Calculated properties

BaBe2As2 (I4/mmm), temperature: 300
functional: Boltzmann equation in PET-MAD, on a structure that the potential relaxed and DFT didn't
wave-like tunneling fraction of κ_L at 300 K from the Boltzmann transport equation with a machine learning potential: 1.54 %
relative weight of the four-phonon channel in the scattering of phonons that carry heat, from MLIP-based Boltzmann transport at 300 K: 11.2 %
phonon mean free path at which the normalized cumulative κ_L reaches 0.5 (BTE with an MLFF, T = 300 K): 19.1 nm
aa component of the lattice thermal conductivity tensor at 300 K (phonon Boltzmann equation, ML interatomic potential): 8.60 W m⁻¹ K⁻¹
κ_L along b at 300 K (BTE, MLIP): 8.60 W m⁻¹ K⁻¹
lattice thermal conductivity along [001] at 300 K obtained by solving the BTE with MLIP force constants: 3.65 W m⁻¹ K⁻¹

grossite (CaAl4O7), temperature: 300
functional: Boltzmann equation in PET-MAD, on a structure that the potential relaxed and DFT didn't
wave-like tunneling fraction of κ_L at 300 K from the Boltzmann transport equation with a machine learning potential: 7.88 %
relative weight of the four-phonon channel in the scattering of phonons that carry heat, from MLIP-based Boltzmann transport at 300 K: 5.6 %
phonon mean free path at which the normalized cumulative κ_L reaches 0.5 (BTE with an MLFF, T = 300 K): 24.5 nm
aa component of the lattice thermal conductivity tensor at 300 K (phonon Boltzmann equation, ML interatomic potential): 8.32 W m⁻¹ K⁻¹
κ_L along b at 300 K (BTE, MLIP): 5.93 W m⁻¹ K⁻¹
lattice thermal conductivity along [001] at 300 K obtained by solving the BTE with MLIP force constants: 10.50 W m⁻¹ K⁻¹

Ir2SiS3 (P21), temperature: 300
functional: Boltzmann equation in PET-MAD, on a structure that the potential relaxed and DFT didn't
wave-like tunneling fraction of κ_L at 300 K from the Boltzmann transport equation with a machine learning potential: 1.01 %
relative weight of the four-phonon channel in the scattering of phonons that carry heat, from MLIP-based Boltzmann transport at 300 K: 14.9 %
phonon mean free path at which the normalized cumulative κ_L reaches 0.5 (BTE with an MLFF, T = 300 K): 105.8 nm
aa component of the lattice thermal conductivity tensor at 300 K (phonon Boltzmann equation, ML interatomic potential): 9.98 W m⁻¹ K⁻¹
κ_L along b at 300 K (BTE, MLIP): 10.88 W m⁻¹ K⁻¹
lattice thermal conductivity along [001] at 300 K obtained by solving the BTE with MLIP force constants: 9.39 W m⁻¹ K⁻¹

KGaAl2SnP4 (P3m1), temperature: 300
functional: Boltzmann equation in PET-MAD, on a structure that the potential relaxed and DFT didn't
wave-like tunneling fraction of κ_L at 300 K from the Boltzmann transport equation with a machine learning potential: 0.96 %
relative weight of the four-phonon channel in the scattering of phonons that carry heat, from MLIP-based Boltzmann transport at 300 K: 9.9 %
phonon mean free path at which the normalized cumulative κ_L reaches 0.5 (BTE with an MLFF, T = 300 K): 34.1 nm
aa component of the lattice thermal conductivity tensor at 300 K (phonon Boltzmann equation, ML interatomic potential): 12.61 W m⁻¹ K⁻¹
κ_L along b at 300 K (BTE, MLIP): 12.61 W m⁻¹ K⁻¹
lattice thermal conductivity along [001] at 300 K obtained by solving the BTE with MLIP force constants: 2.71 W m⁻¹ K⁻¹

CuScS2 (P3m1), temperature: 300
functional: Boltzmann equation in PET-MAD, on a structure that the potential relaxed and DFT didn't
wave-like tunneling fraction of κ_L at 300 K from the Boltzmann transport equation with a machine learning potential: 3.22 %
relative weight of the four-phonon channel in the scattering of phonons that carry heat, from MLIP-based Boltzmann transport at 300 K: 10.8 %
phonon mean free path at which the normalized cumulative κ_L reaches 0.5 (BTE with an MLFF, T = 300 K): 45.9 nm
aa component of the lattice thermal conductivity tensor at 300 K (phonon Boltzmann equation, ML interatomic potential): 4.77 W m⁻¹ K⁻¹
κ_L along b at 300 K (BTE, MLIP): 4.77 W m⁻¹ K⁻¹
lattice thermal conductivity along [001] at 300 K obtained by solving the BTE with MLIP force constants: 3.75 W m⁻¹ K⁻¹

CsNaMgBr3Cl (Pmc21), temperature: 300
functional: Boltzmann equation in PET-MAD, on a structure that the potential relaxed and DFT didn't
wave-like tunneling fraction of κ_L at 300 K from the Boltzmann transport equation with a machine learning potential: 36.92 %
relative weight of the four-phonon channel in the scattering of phonons that carry heat, from MLIP-based Boltzmann transport at 300 K: 11.9 %
phonon mean free path at which the normalized cumulative κ_L reaches 0.5 (BTE with an MLFF, T = 300 K): 4.1 nm
aa component of the lattice thermal conductivity tensor at 300 K (phonon Boltzmann equation, ML interatomic potential): 0.88 W m⁻¹ K⁻¹
κ_L along b at 300 K (BTE, MLIP): 0.33 W m⁻¹ K⁻¹
lattice thermal conductivity along [001] at 300 K obtained by solving the BTE with MLIP force constants: 0.35 W m⁻¹ K⁻¹

YGaO3 (Pnma), temperature: 300
functional: Boltzmann equation in PET-MAD, on a structure that the potential relaxed and DFT didn't
wave-like tunneling fraction of κ_L at 300 K from the Boltzmann transport equation with a machine learning potential: 9.01 %
relative weight of the four-phonon channel in the scattering of phonons that carry heat, from MLIP-based Boltzmann transport at 300 K: 4.3 %
phonon mean free path at which the normalized cumulative κ_L reaches 0.5 (BTE with an MLFF, T = 300 K): 29.8 nm
aa component of the lattice thermal conductivity tensor at 300 K (phonon Boltzmann equation, ML interatomic potential): 6.09 W m⁻¹ K⁻¹
κ_L along b at 300 K (BTE, MLIP): 6.73 W m⁻¹ K⁻¹
lattice thermal conductivity along [001] at 300 K obtained by solving the BTE with MLIP force constants: 7.55 W m⁻¹ K⁻¹

Be5Se4S (R3m), temperature: 300
functional: Boltzmann equation in PET-MAD, on a structure that the potential relaxed and DFT didn't
wave-like tunneling fraction of κ_L at 300 K from the Boltzmann transport equation with a machine learning potential: 0.40 %
relative weight of the four-phonon channel in the scattering of phonons that carry heat, from MLIP-based Boltzmann transport at 300 K: 6.1 %
phonon mean free path at which the normalized cumulative κ_L reaches 0.5 (BTE with an MLFF, T = 300 K): 136.9 nm
aa component of the lattice thermal conductivity tensor at 300 K (phonon Boltzmann equation, ML interatomic potential): 77.59 W m⁻¹ K⁻¹
κ_L along b at 300 K (BTE, MLIP): 77.59 W m⁻¹ K⁻¹
lattice thermal conductivity along [001] at 300 K obtained by solving the BTE with MLIP force constants: 43.21 W m⁻¹ K⁻¹